LaCoC2 [Cc, No. 9], mobile holes (h⁺) / HSE06 with spin–orbit coupling / 300 K Seebeck coefficient when doped to 1e+18 carriers per cubic centimeter 539 μV K⁻¹ / 300 K Seebeck coefficient when doped to 1e+19 carriers per cubic centimeter 431 μV K⁻¹ / 300 K Seebeck coefficient when doped to 1e+20 carriers per cubic centimeter 234 μV K⁻¹ / 300 K Seebeck coefficient when doped to 1e+21 carriers per cubic centimeter 59 μV K⁻¹